[GGA-PBEsol] Hf₈Al₄CN₃ in P3̄m1: cell volume V (16 atoms) = 249.4 Å³
[LDA] LaRu₃Rh₃As₄ in P6̄m2: cell volume V (11 atoms) = 167.1 Å³